Computed values

When Hf3SiO8 [No. 121] is calculated with r²SCAN, the unit cell volume is 252.5 Å³ and the number of formula units Z is 2.
When Al5Ru6Ge [No. 65] is calculated with r2SCAN+rVV10, the unit cell volume is 316.1 Å³ and the number of atoms in the cell is 24.
We ran PBEsol on AuCuK2Br6 [No. 139] and found that its unit cell volume (20 atoms) is 590.4 Å³.
We ran LDA on FeSc3Y3SbP [No. 6] and found that its unit cell volume (Z = 1) is 190.5 Å³.
We ran mBEEF on Ti3Ge [No. 223] and found that its unit cell volume is 125.9 Å³ and its number of atoms in the cell is 8.
When MnNbB4 [No. 71] is calculated with r²SCAN, the unit cell volume is 106.8 Å³ and the number of atoms in the cell is 12.
When CdAg2GeSe2S2 [No. 5] is calculated with r2SCAN+rVV10, the unit cell volume (16 atoms) is 386.7 Å³.
When Be (beryllium) [No. 194] is calculated with PET-OMat-S (machine-learned potential), the unit cell volume (2 atoms) is 15.67 Å³.